First-principles data

According to r²SCAN, ZnAgAsS$_3$ (Cc, no. 9) has an elastic constant (C46) of -8.8 GPa.

According to r²SCAN, SrGeS2 (Pmc21) has a mean on site force constant (Sr) of 80 N/m, a mean on site force constant (Ge) of 116 N/m and a mean on site force constant (S) of 94 N/m.

According to r²SCAN+rVV10, CeSrRb$_2$Te$_4$ (P2/m, no. 10) has an electron effective mass of 32.00 m_e.

According to r²SCAN, ZnZrHf$_2$N (Cmcm, no. 63) has a reflectance (450 nm) of 45 %, a reflectance (550 nm) of 50 %, a reflectance (633 nm) of 51 % and a reflectance (650 nm) of 52 %.

At the r²SCAN level, Pd$_5$TaP (P4/mmm, no. 123) shows a wavelength (dip in reflectance) of 440 nm and a reflectance (dip in reflectance) of 48 %.

According to r²SCAN, the (110) surface of La4MgCo (F-43m) (ending in Mg over 5 La) has a work function of 2.82 eV.

At the r²SCAN+rVV10 level, Sb4As3Se (Pm) shows an interband ε2 (3 eV) of 14 and an interband ε2 (5 eV) of 3.6.

At the r²SCAN level, AlGa$_2$Y$_6$ (Immm, no. 71) shows an interband ε2 (0.5 eV) of 38, an interband ε2 (0.75 eV) of 40, an interband ε2 (1 eV) of 39, an interband ε2 (1.25 eV) of 34, an interband ε2 (1.5 eV) of 24 and an interband ε2 (2 eV) of 16.

At the HSE06+SOC level, chalcopyrite SnZnAs$_2$ shows a undoped conductivity over relaxation time (a, 600 K) of 0.0031 ×10¹⁸ per Ω m s, a undoped conductivity over relaxation time (a, 900 K) of 0.055 ×10¹⁸ per Ω m s, a undoped conductivity over relaxation time (c, 600 K) of 0.0029 ×10¹⁸ per Ω m s and a undoped conductivity over relaxation time (c, 900 K) of 0.052 ×10¹⁸ per Ω m s.

According to r²SCAN, ScHfNi2Sn2 (P3m1) has a states at the Fermi level of 0.65 per eV per atom.

According to r²SCAN+rVV10, In$_2$AuAgS$_4$ (I-42m, no. 121) has an electron mass (in the ab plane) of 0.053 m_e and an electron mass (along c) of 0.13 m_e.

According to r²SCAN, Sn$_2$AsS (R-3m, no. 166) has a field gradient Vzz (Sn) of 1.45 ×10²¹ V/m², a field gradient's asymmetry (Sn) of 0.00, a field gradient Vzz (As) of 2.58 ×10²¹ V/m², a field gradient's asymmetry (As) of 0.00, a quadrupole coupling size (As) of 19.4 MHz and a highest NQR line (As) of 9.72 MHz.